DFT results

- Sr$_{3}$Al$_{2}$Hf$_{3}$O$_{12}$ (R3), neutral native O interstitial (O$_\text{i}$), 40-atom cell, from the pure elements: MACE-MPA-0 (machine-learned potential) (remark: doubtful: the cells may differ in a second way, such as a distortion that only some of them made, so their differences needn't come from the stated change) defect formation energy -0.44 eV